DFT results

We ran r2SCAN+rVV10 on PdRh2Se4 (Fd-3m) and found that its shear modulus is 23 GPa and its Young's modulus is 64 GPa. We ran r2SCAN+rVV10 on tristrontium diantimonide (No. 164) and found that its shear modulus is 15.8 GPa, its Young's modulus is 40.7 GPa, its Poisson ratio is 0.29, its density is 4.41 g/cm³, its hydrostatic bulk modulus is 30.5 GPa and its universal anisotropy index is 1.2. When LuLaSe3 (No. 63) is calculated with r2SCAN+rVV10, the shear modulus is 35 GPa and the Young's modulus is 90 GPa. When SnRh6Mo (No. 123) is calculated with r2SCAN, the shear modulus is 130 GPa, the Young's modulus is 333 GPa, the Poisson ratio is 0.28, the density is 11.9 g/cm³, the hydrostatic bulk modulus is 251 GPa and the universal anisotropy index is 0.24. We ran r2SCAN+rVV10 on CuY4Te3 (No. 166) and found that its shear modulus is 32 GPa and its Young's modulus is 82 GPa. We ran r2SCAN+rVV10 on ReTh2Te (No. 166) and found that its shear modulus is 38.5 GPa and its Young's modulus is 101 GPa. When CsNi4Sb2 (R-3m) is calculated with r2SCAN, the shear modulus is 15 GPa and the Young's modulus is 41 GPa. When Rb2Se2O7 (P1) is calculated with r2SCAN, the shear modulus is 8 GPa and the Young's modulus is 21 GPa.